## Ca2TiSn2O8 (space group C2/m, No. 12), at 600 K
r2SCAN meta-GGA results
frequency ω at which the normalized cumulative κL of 100 nm grains reaches 50%: 74 cm^-1
frequency ω at which the normalized cumulative κL of 100 nm grains reaches 90%: 227 cm^-1

## CuGeSiP3 (space group Cm), at 300 K
r2SCAN meta-GGA results
frequency ω at which the normalized cumulative κL of 100 nm grains reaches 50%: 90 cm^-1
frequency ω at which the normalized cumulative κL of 100 nm grains reaches 90%: 170 cm^-1

## MgCr2O4 (space group Cmcm), at 600 K
r2SCAN+U results
frequency ω at which the normalized cumulative κL of 100 nm grains reaches 50%: 141 cm^-1
frequency ω at which the normalized cumulative κL of 100 nm grains reaches 90%: 361 cm^-1

## In7GeIrO8 (space group F-43m, No. 216), at 600 K
r2SCAN meta-GGA results
frequency ω at which the normalized cumulative κL of 100 nm grains reaches 50%: 48 cm^-1
frequency ω at which the normalized cumulative κL of 100 nm grains reaches 90%: 129 cm^-1

## B1 strontium monosulfide, at 600 K
r2SCAN+rVV10 results
frequency ω at which the normalized cumulative κL of 100 nm grains reaches 50%: 90 cm^-1
frequency ω at which the normalized cumulative κL of 100 nm grains reaches 90%: 150 cm^-1

## Al4VO7 (space group Cmcm, No. 63), at 300 K
r2SCAN+U results
frequency ω at which the normalized cumulative κL of 100 nm grains reaches 50%: 130 cm^-1
frequency ω at which the normalized cumulative κL of 100 nm grains reaches 90%: 370 cm^-1

## ZnBeTe2 (space group P-4m2), at 300 K
r2SCAN+rVV10 results
frequency ω at which the normalized cumulative κL of 100 nm grains reaches 50%: 70 cm^-1
frequency ω at which the normalized cumulative κL of 100 nm grains reaches 90%: 113 cm^-1

## CaPtTeO6 (space group P312, No. 149), at 300 K
r2SCAN meta-GGA results
frequency ω at which the normalized cumulative κL of 100 nm grains reaches 50%: 104 cm^-1
frequency ω at which the normalized cumulative κL of 100 nm grains reaches 90%: 203 cm^-1

## rubidium metavanadate (space group Pbcm, No. 57), at 300 K
r2SCAN meta-GGA results
frequency ω at which the normalized cumulative κL of 100 nm grains reaches 90%: 793 cm^-1

## SrGaAlS4 (space group P4/nbm, No. 125), at 300 K
r2SCAN meta-GGA results
frequency ω at which the normalized cumulative κL of 100 nm grains reaches 50%: 92 cm^-1
frequency ω at which the normalized cumulative κL of 100 nm grains reaches 90%: 208 cm^-1

## CaY2Te4 (space group Imma, No. 74), at 600 K
r2SCAN+rVV10 results
frequency ω at which the normalized cumulative κL of 100 nm grains reaches 50%: 47 cm^-1
frequency ω at which the normalized cumulative κL of 100 nm grains reaches 90%: 114 cm^-1

## Te2Se (space group P63mc, No. 186), at 300 K
r2SCAN+rVV10 results
frequency ω at which the normalized cumulative κL of 100 nm grains reaches 50%: 39 cm^-1
frequency ω at which the normalized cumulative κL of 100 nm grains reaches 90%: 113 cm^-1